Simulation summary

compound, space group, method, formation energy [eV/atom]
In2Ga2As3P, R3m, HSE06, -0.23